## Cs3HoSb2 in Ibam
r2SCAN+rVV10 results
electron mass (along a): 0.41 m_e
electron mass (along b): 0.58 m_e
electron mass (along c): 0.64 m_e

## SrNi2Sn in P63/mmc
DFT (r2SCAN) results
mean interband ε2 from 800 to 2500 nm: 8.3

## CoNi8 in I4/mmm
r2SCAN+DMFT at 600 K with a fixed double counting, paramagnetic results
paramagnet's gap by DMFT: 0.0 eV
largest instantaneous local moment along one axis by DMFT: 1.66 μB
paramagnet's largest lasting local moment along one axis by DMFT: 1.07 μB

## Pb2Ge2PAs3 in C2
BLYP results
calculated band gap: 0.00 eV

## Y3Zn4Sn2 in C2/m
DFT (r2SCAN) results
bulk modulus: 72 GPa

## anticotunnite Mg2Si, germanium dopant on a silicon site, 1 in 16
DFT (r2SCAN) results
lattice constant a: 7.000 Å
lattice constant b: 4.197 Å
lattice constant c: 7.994 Å
mean distance from the doped site to its 9 nearest neighbours: 2.847 Å
change in volume per atom: 0.126 %

## beta-MnO2
DFT (r2SCAN) results
energy of formation: -2.01 eV/atom
observed: formation enthalpy = -520 kJ/mol (β, 298.15 K)

## Ba2GdNbO6 double perovskite in I4/m
DFT (r2SCAN) results
nearest neighbours (Nb–O): 2.00 Å
nearest neighbours (Gd–O): 2.28 Å
nearest neighbours (Ba–O): 2.81 Å

## SiTe2 in Ibam, -1.5% biaxial strain in the (001) plane
r2SCAN+D3(BJ) results
lowest optical phonon at the zone centre (negative if imaginary): 48.92 cm⁻¹

## NbTi3Sb2P2 in P3m1, +3% uniaxial strain along [0001]
PET-OMat-S (machine-learned potential) results
lowest optical phonon at the zone centre (negative if imaginary): 88.37 cm⁻¹

## CsKZrS3 in C2/c, sulfur vacancy defect, site 4e at 0 0.79 0.25
r2SCAN+rVV10 with HSE06 band edges results
remark: further charges may be stable
emission width at 300 K (hole capture at charge +1): 0.46 eV

## CsPrCdTe3 in Cmcm
DFT (PBEsol) results
density of states within about 0.4 eV of the Fermi level: 0.941 states/eV per atom
spin polarisation near the Fermi level: 99.88 %
largest spin moment on one atom: 2.098 μB

## Pr2CuFeO6 in P21/c
r2SCAN+U results
shear modulus: 80 GPa
Young's modulus: 208 GPa

## zircon-type GdVO4 (110) with an orthorhombic Ag3Sn (100) overlayer
r2SCAN+rVV10 results
remark: this method failed a lab check: work of separation
work of separation: 0.540 J/m²

## BeSiSb2 in I-42d
TASK results
calculated excess of the least direct gap over the band gap in TASK: 0.47 eV

## NbMo in C2/m
DFT (PBEsol) results
bulk modulus: 231 GPa

## CdZnS2 in Pmc21
GW (G0W0 from r2SCAN) results
calculated least direct gap: 2.88 eV
quasiparticle weight at valence top: 0.77
quasiparticle weight at conduction bottom: 0.81
calculated band gap with spin-orbit coupling: 2.88 eV
calculated least direct gap with spin-orbit coupling: 2.88 eV

## AgCuOS in P21/m
DFT (r2SCAN) results
remark: metallic, and in good metals electrons carry most of the heat
bulk over shear modulus: 3.56
longitudinal sound speed: 4.26 km/s
transverse sound speed: 1.93 km/s
mean sound speed: 2.17 km/s
Debye temperature: 261 K
minimum lattice thermal conductivity: 0.74 W/(m K)

## Ti3Pt4 in I4/mmm
DFT (PBEsol) results
lowest optical phonon at the zone centre (negative if imaginary): 64.82 cm⁻¹

## NdCuSe2 in P21/c
DFT (r2SCAN) results
elastic constant (C46): -3.8 GPa

## Ga5As2PS3 in Pmm2
DFT (r2SCAN) results
powder d: 28.8 pm/V
largest d with pump and harmonic polarised alike: 40.8 pm/V
Miller ratio: 0.100 pm/V

## W4Mo3 in C2/m
DFT (r2SCAN) results
lattice constant a: 18.15 Å
lattice constant b: 4.476 Å
lattice constant c: 2.736 Å

## SrCr(PO4)2 in C2/m
r2SCAN+U results
bulk over shear modulus: 1.50
longitudinal sound speed: 6.43 km/s
transverse sound speed: 3.82 km/s
mean sound speed: 4.23 km/s
Debye temperature: 544 K
minimum lattice thermal conductivity: 1.5 W/(m K)

## SrRh2P2 in P3221
DFT (PBEsol) results
lowest optical phonon at the zone centre (negative if imaginary): 107.0 cm⁻¹